crystal  space group  functional  result
CoTi  Pm-3m  PET-OMat-S (machine-learned potential)  cell volume 26.52 Å³; number of formula units Z 1
CaCuP₂O₇  #14  HSE06+D3  cell volume (44 atoms) 506.4 Å³
AsGa₃N₂Sb₂  #8  MACE-MPA-0 (machine-learned potential)  cell volume (16 atoms) 318.5 Å³; volume per atom 19.91 Å³
TiSiO4  Cmmm  r2SCAN  cell volume (12 atoms) 109.1 Å³
CoGa₂VTe₆  #156  HSE06+D3  cell volume 270.3 Å³; number of formula units Z 1
Ni5Cu4Sn2Sb  P3m1  r2SCAN  cell volume 159.7 Å³; number of formula units Z 1
Hf₂AsTe₂  #166  r2SCAN+rVV10  cell volume (hexagonal axes) 386.7 Å³; number of atoms in the cell 15
WSi₂  #225  PBEsol  cell volume (Z = 4) 199.0 Å³